With DFT-PBEsol, we obtain for CuTaW2 [P4mm, #99] a ρ × λ (directional average) of 16.99 10⁻¹⁶ Ω m², a basal-plane ρλ of 16.92 10⁻¹⁶ Ω m², a ρ × λ parallel to the c axis of 17.12 10⁻¹⁶ Ω m², a VRH Poisson's ratio of 0.316, a polycrystalline longitudinal sound velocity of 4.866 km/s and a vt (polycrystal) of 2.525 km/s.